URu6P4 (P-6m2, #187) / DFT-r2SCAN / hull distance 0.0 meV/atom / crystal binding energy relative to isolated atoms 5.93 eV/atom / DOS(EF) 0.63 per eV per atom / band value of the electronic specific heat coefficient 16.4 mJ/(mol K²) / density 10.47 g/cm^3 / E_form (SOC) -0.767 eV/atom